First-principles data

At the r2SCAN+SOC level, tetragonal ZnAuPd in I4mm (biaxial ε∥ = +2.25%, (001) plane) shows a density of states within about 0.2 eV of the Fermi energy of 0.317 states/eV per atom and an average electron speed at the Fermi level of 8.478 10⁵ m/s.

According to vdW-DF-cx, triclinic Ac2NI3 in P-1 has a volume of 34.1 A^3/atom.

At the strained cells' levels (r2SCAN, without spin-orbit coupling) level, tetragonal Cu4GeO4 in P4_2/n shows a hole deformation potential Ξh of 2.7 eV.

According to the Boltzmann equation for a metal (r2SCAN, scaled by Ziman's formula, with PBEsol's spin-orbit correction), orthorhombic InPtSr in Pnma has a phonon-limited resistivity at 77 K from the Ziman formula (r2SCAN, including any spin-orbit correction) of 6.49 μΩ·cm.

According to r2SCAN, monoclinic scandium digermanate (Sc2Ge2O7) in P2_1/c has a magnetic moment per atom of 0.00 μB per atom.

At the r2SCAN level, trigonal gadolinium oxyselenide (Gd2O2Se) in P-3m1 shows a magnetic moment per atom of 0.00 μB per atom.

According to r2SCAN+U, Ni4SnGeO8 in Immm has a volume of 10.7 A^3/atom.

According to r2SCAN, SrCaB5O9Cl·H2O in P1 (remark: signs depend on the cell's orientation) has an electro-optical coefficient r42 of 2.78 pm/V, an electro-optical coefficient r12 of -2.43 pm/V, an electro-optical coefficient r62 of 2.15 pm/V, an electro-optical coefficient r51 of 1.40 pm/V, an electro-optical coefficient r32 of -1.36 pm/V and an electro-optical coefficient r13 of 1.23 pm/V.

According to r2SCAN+rVV10, monoclinic C13H14CdCl2N2 in P2/c has a C46 of -1.5 GPa.

At the r2SCAN+rVV10 level, triclinic C8H12N2O4 in P-1 shows an electron mass parallel to the a-axis of 2.6 m_0.

At the r2SCAN + SOC level, mobile electrons in PbFCl-type lanthanum sulfofluoride shows a Seebeck coefficient at 300 K and a carrier concentration of 1e+18 cm⁻³ of -413 μV/K, a Seebeck coefficient at 300 K and a carrier concentration of 1e+19 cm⁻³ of -221 μV/K and a Seebeck coefficient at 300 K and a carrier concentration of 1e+20 cm⁻³ of -73 μV/K.

According to TASK, tetragonal AuNi2Y3 in P4/mmm has a density of states within about 0.2 eV of the Fermi energy of 0.645 states/eV per atom.